With DFT (r2SCAN), we obtain for La4CuGe3 (space group Pmm2) a magnetic moment of 0.07 μB per formula unit. With DFT (r2SCAN), we obtain for TaZr₇Hf₄N₁₂ (space group No. 12) a magnetic moment of 0.00 μB per formula unit. Calculations on Zn2Al3Sb3Se2 (space group Imm2) with r2SCAN+rVV10 yield a magnetic moment of 0.00 μB per formula unit. Calculations on ErS2 (space group P-62m) with DFT (r2SCAN) (remark: 4f moments left out) yield a magnetic moment of 0.00 μB per formula unit.